Computed values

r2SCAN meta-GGA gives Sc$_{4}$Zr$_{5}$C$_{8}$ [P-3m1, trigonal] a cell volume of 239.5 Å³ and a number of formula units Z of 1. r2SCAN meta-GGA predicts that YSc2AgN [P4/mmm] has a cell volume of 94.05 Å³ and a number of formula units Z of 1.